Computed values

Q: What does the RPA on the bulk modulus (on r2SCAN's orbitals) give for orthorhombic ZrGe$_3$ (space group Cmcm)?
A: The RPA bulk modulus is 113.9 GPa.